Simulation summary

SrAuSi3 (I4mm) by PBEsol => atomic volume 19.0 Å3/atom